Ca2SeBr2 (space group P-3m1) by AFQMC on cohesion (with the RPA's size correction) => atomisation energy per atom calculated with AFQMC 4.14 eV atom⁻¹, fraction of the cohesive energy due to electron correlation 25 %
LiCaP (lithium calcium phosphide) (space group Pnma) by AFQMC on cohesion (with the RPA's size correction) => atomisation energy per atom calculated with AFQMC 3.48 eV atom⁻¹, fraction of the cohesive energy due to electron correlation 38 %
α-lithium boron nitride by AFQMC on cohesion (with the RPA's size correction) => atomisation energy per atom calculated with AFQMC 4.38 eV atom⁻¹, fraction of the cohesive energy due to electron correlation 35 %
Rb₂LiTlF₆ (rubidium lithium thallium fluoride) (space group Fm-3m) by AFQMC on cohesion (with the RPA's size correction) => atomisation energy per atom calculated with AFQMC 3.748 eV atom⁻¹, fraction of the cohesive energy due to electron correlation 34 %